First-principles data

amorphous Si42Ti32Ge26 oxide was studied in r2SCAN+rVV10 (remark: a learned potential made the glass), where its κ_min (Cahill-Pohl, 300 K) equals 0.94 W m⁻¹ K⁻¹, its high-temperature limit of the Cahill-Pohl minimum thermal conductivity equals 1.1 W m⁻¹ K⁻¹, its longitudinal acoustic (LA) sound velocity v_LA equals 5.15 km/s and its v_T equals 2.91 km/s. amorphous Si0.733C0.267:H (14 at.% H, density 2.222 g/cm³) was studied in r2SCAN+rVV10 (remark: a learned potential made the glass), where its κ_min (Cahill-Pohl, 300 K) equals 1.2 W m⁻¹ K⁻¹, its high-temperature limit of the Cahill-Pohl minimum thermal conductivity equals 1.5 W m⁻¹ K⁻¹, its longitudinal acoustic (LA) sound velocity v_LA equals 7.68 km/s and its v_T equals 4.75 km/s.